DFT-PBEsol gives the hafnium titanium phosphide Hf3TiP4 [P3m1] a unit cell volume of 135.2 Å³ and a number of atoms in the cell of 8.
DFT-r2SCAN gives K3TeO4F [P-43m] a unit cell volume (Z = 1) of 181.4 Å³.
SevenNet-l3i5 (machine-learned potential) gives Ti2Al7 [Fmmm] a unit-cell volume of 581.6 Å³ and a number of formula units Z of 4.
DFT-PBEsol gives Ca2Ir2Sn [C2/c] a cell volume of 438.2 Å³ and a number of atoms in the cell of 20.
DFT-PBEsol predicts that Ag3AuZn [C2/c] has a unit cell volume (Z = 4) of 323.9 Å³.
r²SCAN+D3(BJ) predicts that S1 Se2 Te1 Ti2 [Pm] has a unit-cell volume of 275.8 Å³, a number of formula units Z of 2 and a volume per atom of 22.99 Å³.
DFT-r2SCAN gives B3 N8 P3 [Pm] a conventional cell volume of 115.9 Å³, a number of atoms in the cell of 14 and a volume per atom of 8.280 Å³.
DFT-PBEsol predicts that Ba2AuP [R-3m] has a unit-cell volume (hexagonal axes) of 417.1 Å³ and a number of formula units Z of 3.
DFT-r2SCAN predicts that the silver cadmium indium sulfide AgCd3InS5 [P1] has a cell volume (20 atoms) of 501.8 Å³.
DFT-r2SCAN gives the strontium calcium titanium oxide SrCaTi2O6 [R3] a unit cell volume (hexagonal axes, 30 atoms) of 378.3 Å³.
r²SCAN+U predicts that Ba2 Co3 Cu5 O24 Sr6 [P2] has a unit-cell volume of 461.2 Å³, a number of formula units Z of 1 and a volume per atom of 11.53 Å³.
DFT-PBEsol gives Fe2Pd4CuPt [Cmmm] a cell volume (16 atoms) of 218.7 Å³.
PBE+D3 gives perovskite caesium calcium chloride a unit cell volume (Z = 1) of 159.9 Å³ and a volume per atom of 31.98 Å³.
PET-OMAD-S (machine-learned potential) predicts that PtAgRu3 [R3m] has a volume of the conventional unit cell (hexagonal axes) of 214.6 Å³ and a number of atoms in the cell of 15.
DFT-r2SCAN gives intermetallic Ca2Cu12Zn5 [R-3m] a cell volume (hexagonal axes, 57 atoms) of 805.4 Å³.
non-SCC DFTB (tight binding) predicts that silicon(IV) oxide (SiO2) [C2] has a unit cell volume (Z = 8) of 341.6 Å³.
DFT-r2SCAN predicts that strontium yttrate (SrY2O4) [Fd-3m] has a cell volume V (56 atoms) of 935.2 Å³ and a volume per atom of 16.70 Å³.
DFT-PBE predicts that the gallium aluminum oxide GaAlO3 [Cc] has a unit-cell volume (20 atoms) of 264.3 Å³.
DFT-r2SCAN gives alpha-lanthanum metaborate a volume of the unit cell of 422.4 Å³, a number of atoms in the cell of 40 and a volume per atom of 10.56 Å³.
MACE-MPA-0 (machine-learned potential) predicts that intermetallic YPdAg4 [R3m] has a unit-cell volume (hexagonal axes, 18 atoms) of 351.0 Å³.
DFT-r2SCAN predicts that intermetallic Ta3Ru4Cu [Im-3m] has a cell volume of 238.7 Å³, a number of formula units Z of 2 and a volume per atom of 14.92 Å³.
HISS gives intermetallic NbTiMo4 [P3m1] a volume of the conventional unit cell of 94.09 Å³, a number of formula units Z of 1 and a volume per atom of 15.68 Å³.
EAM (force field) gives Mo2CuNiAl8 [P4/mmm] a cell volume V (Z = 1) of 239.6 Å³.
DFT-r2SCAN predicts that Al4 C2 S1 Se1 [P3m1] has a unit-cell volume of 131.9 Å³ and a number of formula units Z of 1.